formula & symmetry & method & result \\
\hline
Sr2PbTi4SnO12 & Imm2, #44 & r²SCAN & unit cell volume 528.0 Å³; number of formula units Z 2 \\
Ac2Be2O5 & C2/c, #15 & r²SCAN & conventional cell volume 441.7 Å³; number of formula units Z 4 \\
InGaPSb & P-4m2, #115 & mBEEF & unit cell volume 218.8 Å³; number of atoms in the cell 8 \\
La3SiBi2 & C2/m, #12 & r²SCAN & volume of the conventional unit cell (24 atoms) 807.1 Å³ \\
Y2ZrN3 & I4/mmm & LDA & volume of the conventional unit cell 156.7 Å³; number of formula units Z 2; volume per atom 13.06 Å³ \\
Mn2Pt2Ni5 & C2/m & MACE-MPA-0 (machine-learned potential) & cell volume V (Z = 2) 229.1 Å³ \\
Ag2HfSSe2 & C2/m & GGA-PBEsol & unit cell volume (Z = 4) 531.5 Å³ \\
MgCdTeS & P3m1 & HSE06 & volume of the conventional unit cell 115.4 Å³; number of formula units Z 1 \\
VSiC2 & P3m1 & r²SCAN & volume of the unit cell 130.8 Å³; number of formula units Z 3 \\
Sn2SiGe3 & Cm & r²SCAN & cell volume V (Z = 2) 312.5 Å³ \\
HfTiSe3 & C2/m, #12 & r2SCAN+rVV10 & cell volume (20 atoms) 442.2 Å³; volume per atom 22.11 Å³ \\
NbVPd8 & Cmmm, #65 & GGA-PBEsol & conventional cell volume 292.3 Å³; number of formula units Z 2; volume per atom 14.62 Å³ \\
HfFeIrSn & F-43m, #216 & r²SCAN & unit cell volume (Z = 4) 262.2 Å³ \\
CdHg2SnTe4 & I-4, #82 & vdW-DF-cx & conventional cell volume (16 atoms) 599.5 Å³ \\
V3BO & Cmcm, #63 & r²SCAN & unit-cell volume 199.8 Å³; number of formula units Z 4; volume per atom 9.990 Å³ \\
AgSnSiAs3 & P1, #1 & PET-MAD-S 1.6 (machine-learned potential) & volume of the unit cell 300.0 Å³; number of formula units Z 2 \\